DFT results

InAlSb<sub>2</sub> in I-42d, tetragonal, temperature: 600, bands: hse06, carriers: holes, doping: 19 by r2SCAN's bands fitted to HSE06's (with spin-orbit coupling) => band gap used in the calculation (HSE06 with spin-orbit coupling) 1.37 eV
Ag<sub>2</sub>InGaTe<sub>2</sub>Se<sub>2</sub> in Pc, monoclinic by r2SCAN's bands fitted to HSE06's (with spin-orbit coupling) => band gap used in the calculation (HSE06 with spin-orbit coupling) 1.12 eV
Ga<sub>4</sub>GeSb<sub>2</sub>Te in I-42m, tetragonal, temperature: 600, bands: hse06, carriers: holes, doping: 19 by r2SCAN's bands fitted to HSE06's (with spin-orbit coupling) => band gap used in the calculation (HSE06 with spin-orbit coupling) 0.74 eV
half-Heusler YNiBi in F-43m, temperature: 300, bands: hse06, carriers: holes, doping: 19 by r2SCAN's bands fitted to HSE06's (with spin-orbit coupling) => band gap used in the calculation (HSE06 with spin-orbit coupling) 0.17 eV